First-principles data

## As1 Bi1 Sb1 (space group #156)
r²SCAN+rVV10 results
unit-cell volume (6 atoms): 173.6 Å³

## beta-Mg<sub>3</sub>As<sub>2</sub> (space group #164)
GGA-PBEsol results
unit-cell volume: 105.1 Å³
number of formula units Z: 1

## Ge6 In1 Te8 (space group #148)
rev-vdW-DF2 results
unit-cell volume (hexagonal axes, Z = 3): 1357 Å³

## hcp Nb
r2SCAN meta-GGA results
unit-cell volume: 37.11 Å³
number of atoms in the cell: 2

## FeGa4In (space group I4/mcm)
vdW-DF2 results
unit-cell volume: 505.6 Å³
number of formula units Z: 4

## Al1 Fe1 Ga1 (space group #47)
r2SCAN meta-GGA results
unit-cell volume (3 atoms): 46.35 Å³

## Mg2SSe (space group I-42d)
r2SCAN meta-GGA results
unit-cell volume: 388.9 Å³
number of atoms in the cell: 16

## Tm4RuHg2Tl (space group P4/mmm)
GGA-PBEsol results
unit-cell volume: 178.9 Å³
number of formula units Z: 1
volume per atom: 22.36 Å³

## AgAlSiS4 (space group I-4)
GGA-PBE results
unit-cell volume (14 atoms): 307.3 Å³

## ordered Mg<sub>0.25</sub>Cd<sub>0.5</sub>Zn<sub>0.25</sub>Te (space group #82)
r2SCAN meta-GGA results
unit-cell volume: 529.4 Å³
number of atoms in the cell: 16

## Br6 Ga2 Pb1 (space group #146)
rVV10 results
unit-cell volume (hexagonal axes): 895.9 Å³
number of formula units Z: 3

## γ′-Ni<sub>3</sub>Al (space group #221)
PBE0 results
unit-cell volume (Z = 1): 44.40 Å³
volume per atom: 11.10 Å³

## SiGe (space group P63/mmc)
DFT-LDA results
unit-cell volume: 69.47 Å³
number of formula units Z: 2
volume per atom: 17.37 Å³

## Ca1 F2 (space group #225)
SevenNet-l3i5+D3(BJ) (machine-learned potential) results
unit-cell volume (12 atoms): 163.7 Å³
volume per atom: 13.64 Å³

## Ir7 Ni2 Rh3 Ta4 (space group #115)
r2SCAN meta-GGA results
unit-cell volume: 229.0 Å³
number of formula units Z: 1

## Cu2 La1 Na1 Sb2 (space group #164)
r2SCAN meta-GGA results
unit-cell volume (6 atoms): 144.8 Å³